First-principles data

Ag1 Si3 Sr1 in #42 | PBEsol | volume of the conventional unit cell: 384.5 Å³ | number of formula units Z: 4
4H-silicon | rSCAN | volume of the conventional unit cell (8 atoms): 160.4 Å³
In2 N1 Ti2 in #166 | r2SCAN | unit-cell volume (hexagonal axes, 15 atoms): 244.2 Å³
Cu1 Na2 Ta1 Te4 in #23 | r2SCAN+rVV10 | unit cell volume (Z = 2): 484.6 Å³
MnPd3Cu2 in Cmmm | r2SCAN | unit-cell volume: 329.5 Å³ | number of atoms in the cell: 24
greenockite (cadmium sulphide) | PBEsol | unit-cell volume (4 atoms): 99.26 Å³
Zn3 Zr2 in #127 | r2SCAN | conventional cell volume: 177.7 Å³ | number of formula units Z: 2 | volume per atom: 17.77 Å³
Au4 La1 in #139 | mBEEF | cell volume (Z = 2): 212.3 Å³
As1 La2 Pt1 in #63 | PBEsol | unit cell volume (16 atoms): 424.5 Å³
Al3 Ga1 Ru2 in #5 | WC | unit cell volume: 166.6 Å³ | number of formula units Z: 2
ZrPtSe4 in P2/m | r2SCAN+rVV10 | unit-cell volume: 141.0 Å³ | number of atoms in the cell: 6
Ga1 In1 Pt2 in #11 | r2SCAN | cell volume: 146.3 Å³ | number of formula units Z: 2